Im-3m Na(110) on I41md TaAs(101); r2SCAN+rVV10; interface separation energy: 1.64 J/m2; shortest nearest-neighbor distance across the interface: 2.79 Å; Φ(Na) − Φ(TaAs): -2.55 eV